Simulation summary

Crystal	Symmetry	Method	Result	observed
V2NaO4	No. 12	r²SCAN+U	ρ 3.77 g/cm^3; energy relative to the most stable decomposition products 46 meV per atom	-
super-tetragonal FeBiO3	-	r²SCAN+U	ρ 7.83 g/cm^3; energy relative to the most stable decomposition products 19 meV per atom	FeBiO3 (phase not stated): density = 8.38 g/cm³ (ceramic, X-ray density, nominal composition, minor impurity phases present, X-ray diffraction)
tetragonal Cu3AsS4	-	r²SCAN+rVV10	ρ 4.57 g/cm^3; energy relative to the most stable decomposition products 23 meV per atom; cohesive energy of the solid 3.76 eV per atom	density = 4.4 g/cm³ (luzonite)
SrS2	No. 140	r²SCAN+rVV10	ρ 3.55 g/cm^3; energy relative to the most stable decomposition products 4 meV per atom; cohesive energy of the solid 4.35 eV per atom	-
Ir2CaAs2	No. 139	r²SCAN	ρ 10.02 g/cm^3; cohesive energy of the solid 5.04 eV per atom; total density of states (TDOS) at EF 0.36 per eV per atom	-
Rb4Be3P3Br	P-6m2	r²SCAN+rVV10	ρ 2.67 g/cm^3; energy relative to the most stable decomposition products 295 meV per atom; cohesive energy of the solid 3.01 eV per atom	-
VFe3O6	No. 33	r²SCAN+U+rVV10	ρ 4.93 g/cm^3; energy relative to the most stable decomposition products 36 meV per atom	-
RhAgS2	No. 166	r²SCAN	ρ 5.91 g/cm^3; energy relative to the most stable decomposition products -27 meV per atom; cohesive energy of the solid 4.02 eV per atom	-
Bi6PrK	No. 225	r²SCAN	ρ 9.47 g/cm^3; total density of states (TDOS) at EF 0.57 per eV per atom	-
OsFeSi2	No. 225	r²SCAN	ρ 10.81 g/cm^3; energy relative to the most stable decomposition products 116 meV per atom; cohesive energy of the solid 5.79 eV per atom; total density of states (TDOS) at EF 0.10 per eV per atom	-
Bi2Pr	No. 64	r²SCAN	ρ 9.47 g/cm^3; energy relative to the most stable decomposition products 29 meV per atom; total density of states (TDOS) at EF 0.28 per eV per atom	-
Ni3VSb4	No. 194	r²SCAN	ρ 8.21 g/cm^3; energy relative to the most stable decomposition products 45 meV per atom; cohesive energy of the solid 3.82 eV per atom; total density of states (TDOS) at EF 0.45 per eV per atom	-